DFT results

## orthorhombic Li2FeGeSe4 (Pmn21, orthorhombic)
GGA-PBEsol results
conventional cell volume (16 atoms): 365.3 Å³